According to r²SCAN, SnIn4Mg in P-6m2, hexagonal has a first-neighbor distance r(Mg–In) of 3.13 angstrom, a first-neighbor distance r(In–In) of 3.30 angstrom and a first-neighbor distance r(Sn–Sn) of 3.35 angstrom. According to r²SCAN, Cu3Ca2Ge5 in Ibam, orthorhombic has an average volume per atom of 17.9 Å³/atom. According to r²SCAN, Ag3MnPd3O8 in C2/m has a bulk modulus divided by modulus of rigidity of 3.61, a longitudinal wave velocity of 4.27 km/s, a shear-wave speed cs of 1.92 km/s, an average sound velocity of 2.17 km/s, a θD of 270 K and a minimum lattice thermal conductivity κ_min of 0.79 W m-1 K-1. At the PBEsol+DMFT level, Sn2Mn3 in Pnma, orthorhombic ((001)-plane biaxial strain: -0.75%) shows a theoretical bandgap of 0.00 eV. According to r²SCAN, CuPt6Sb in P4/mmm, tetragonal has a mean Bader charge on platinum atoms of -0.26 e, a mean Bader charge on copper atoms of 0.48 e and a mean Bader charge on antimony atoms of 1.07 e. At the HSE level, ordered Sr0.5Ca0.5Te2 in P4/nbm, tetragonal (uniaxially strained by +0.8% along [110]) shows an average transverse strain of -0.120 %. According to r2SCAN+rVV10, C10H14Cu2N4O8 in P-1, triclinic has a mean Bader charge on copper atoms of 1.22 e, a mean Bader charge on carbon atoms of 0.54 e, a mean Bader charge on oxygen atoms of -1.24 e, a mean Bader charge on nitrogen atoms of -0.84 e and a mean Bader charge on hydrogen atoms of 0.39 e. According to AMSET (on r2SCAN's bands), RbLiHgS2 in I-4m2 (light: 450, lifetime: 1, gap: G0W0, bands: semilocal) has a μe in the photovoltaic cell of 52.8 cm2/V·s and a hole drift mobility in the PV cell of 6.6 cm2/V·s. According to GGA-PBEsol, AuAg2NTe4 in P-42_1m, tetragonal has a formation energy from the elements of 0.35 eV per atom. At the r²SCAN level, Ti3CO in C2/c, monoclinic shows a bare intraband plasma frequency ħω_p of 2.14 eV, a minimum Drude plasma frequency over polarization directions of 1.82 eV, a lowest plasmon frequency of 16.10 eV, a Q_LSP (−ε′/ε″) at 633 nm of 0.13, a solar absorptivity of the opaque material of 42 % and a daylight transmission at 10 nm thickness of 25 %. At the r²SCAN level, ferroelectric RbH2PO4 in Fdd2, orthorhombic shows a formation energy from the elements of -1.96 eV per atom. When RbH2PO4 (I-42d) is measured, the formation enthalpy is -1562.9 kJ/mol, or -2.0248 eV/atom (298 K). At the r2SCAN+U+rVV10 shifted to the HSE06 gap level, Sn2CrInCl8 in P-1, triclinic shows a n(0) of 2.10, a clamped-ion dielectric permittivity ε(∞) of 4.43, a RI at 589 nm of 2.20, a long-wavelength birefringence of 0.117, a double refraction for 589 nm light of 0.137 and a direct absorption onset at α = 1 μm⁻¹ of 2.85 eV.